DFT results

r2SCAN+U run on barium manganese tin oxide Ba4MnSn3O12 [Im-3m] finished: energy above the convex hull = 41 meV per atom, mass density = 7.06 g/cc, ΔH_f (incl. SOC) = -2.503 eV atom⁻¹
r2SCAN+rVV10 run on Ag2Al2Te3S [C2] finished: energy above the convex hull = 37 meV per atom, cohesive energy (E_coh) = 3.55 eV atom⁻¹, mass density = 5.14 g/cc, ΔH_f (incl. SOC) = -0.493 eV atom⁻¹
r2SCAN meta-GGA run on SbO(PO4) [P212121] finished: energy above the convex hull = 13 meV per atom, cohesive energy (E_coh) = 4.80 eV atom⁻¹, mass density = 4.15 g/cc, ΔH_f (incl. SOC) = -1.919 eV atom⁻¹
r2SCAN+U run on CaCu(CO3)2 [P-1] finished: energy above the convex hull = 4 meV per atom, mass density = 3.44 g/cc
r2SCAN meta-GGA run on Na7Al(CO3)2(HCO3)2F4 [P-1] finished: energy above the convex hull = 0.0 meV per atom, cohesive energy (E_coh) = 4.94 eV atom⁻¹, mass density = 2.60 g/cc; vs observed: density 2.56 g/cm³ (barentsite)
r2SCAN+rVV10 run on Ra2BiAt [R-3m] finished: energy above the convex hull = 0.0 meV per atom, mass density = 6.99 g/cc, ΔH_f (incl. SOC) = -1.328 eV atom⁻¹
r2SCAN+rVV10 run on mercury plutonium bromide HgPu2Br6 [C2/m] finished: energy above the convex hull = 123 meV per atom, cohesive energy (E_coh) = 3.49 eV atom⁻¹, mass density = 5.55 g/cc, ΔH_f (incl. SOC) = -1.563 eV atom⁻¹
r2SCAN meta-GGA run on thallium indium hafnium fluoride TlInHfF6 [P42nm] finished: energy above the convex hull = 61 meV per atom, cohesive energy (E_coh) = 4.88 eV atom⁻¹, mass density = 5.42 g/cc, ΔH_f (incl. SOC) = -3.064 eV atom⁻¹
r2SCAN+rVV10 run on rubidium magnesium scandium telluride RbMgScTe3 [P21/m] finished: energy above the convex hull = 20 meV per atom, cohesive energy (E_coh) = 3.70 eV atom⁻¹, mass density = 4.32 g/cc, ΔH_f (incl. SOC) = -1.298 eV atom⁻¹
r2SCAN meta-GGA run on cesium copper tin fluoride Cs2Cu3SnF12 [R-3m] finished: energy above the convex hull = 0.0 meV per atom, cohesive energy (E_coh) = 3.92 eV atom⁻¹, mass density = 4.48 g/cc, ΔH_f (incl. SOC) = -2.424 eV atom⁻¹
r2SCAN meta-GGA run on nickel indium sulfide NiIn2S4 [Imma] finished: energy above the convex hull = 0.0 meV per atom, cohesive energy (E_coh) = 3.73 eV atom⁻¹, mass density = 4.72 g/cc; vs observed: NiIn2S4 (spinel, Fd-3m): density 4.794 g/cm³ (X-ray density)
r2SCAN+rVV10 run on BaIn(BF4)F2 [P1] finished: energy above the convex hull = 63 meV per atom, cohesive energy (E_coh) = 5.08 eV atom⁻¹, mass density = 4.52 g/cc
r2SCAN+rVV10 run on Cs2AgICl6 [I4/mmm] finished: energy above the convex hull = 59 meV per atom, cohesive energy (E_coh) = 2.66 eV atom⁻¹, mass density = 3.64 g/cc, ΔH_f (incl. SOC) = -1.261 eV atom⁻¹
r2SCAN+rVV10 run on barium yttrium scandium sulfide Ba3YScS6 [R-3c] finished: energy above the convex hull = 0.0 meV per atom, cohesive energy (E_coh) = 5.54 eV atom⁻¹, mass density = 4.23 g/cc
r2SCAN+rVV10 run on BaBiTe2F [P4/nmm] finished: energy above the convex hull = 43 meV per atom, cohesive energy (E_coh) = 3.92 eV atom⁻¹, mass density = 6.56 g/cc, ΔH_f (incl. SOC) = -1.757 eV atom⁻¹
r2SCAN+U run on CsInUBr6 [P-31c] finished: energy above the convex hull = 67 meV per atom, mass density = 3.89 g/cc
r2SCAN+rVV10 run on Tl2SeS2 [Cmc21] finished: energy above the convex hull = 29 meV per atom, cohesive energy (E_coh) = 2.97 eV atom⁻¹, mass density = 6.82 g/cc, ΔH_f (incl. SOC) = -0.198 eV atom⁻¹
r2SCAN+U run on MgFeV(P2O7)2 [P1] finished: energy above the convex hull = 60 meV per atom, mass density = 2.96 g/cc
r2SCAN meta-GGA run on HeZn6O6 [Pm-3] finished: energy above the convex hull = 98 meV per atom, cohesive energy (E_coh) = 3.40 eV atom⁻¹, mass density = 4.70 g/cc
r2SCAN+rVV10 run on Sn5GeCl12 [C2/m] finished: energy above the convex hull = 101 meV per atom, cohesive energy (E_coh) = 3.14 eV atom⁻¹, mass density = 3.51 g/cc, ΔH_f (incl. SOC) = -1.065 eV atom⁻¹
r2SCAN+rVV10 run on Ca2ScGaTe5 [Cmc21] finished: energy above the convex hull = 53 meV per atom, cohesive energy (E_coh) = 4.00 eV atom⁻¹, mass density = 5.15 g/cc, ΔH_f (incl. SOC) = -1.305 eV atom⁻¹
r2SCAN+rVV10 run on Ho2Te5O13 [P-1] (remark: 4f levels left out) finished: energy above the convex hull = 6 meV per atom, mass density = 6.55 g/cc, ΔH_f (incl. SOC) = -1.918 eV atom⁻¹
r2SCAN meta-GGA run on barium lanthanum uranium nitride Ba3La2UN6 [C2/m] finished: energy above the convex hull = 0.0 meV per atom, cohesive energy (E_coh) = 5.27 eV atom⁻¹, mass density = 7.28 g/cc, ΔH_f (incl. SOC) = -1.278 eV atom⁻¹
r2SCAN+rVV10 run on strontium lanthanum silver sulfide SrLaAgS3 [P21/m] finished: energy above the convex hull = 36 meV per atom, cohesive energy (E_coh) = 5.00 eV atom⁻¹, mass density = 5.01 g/cc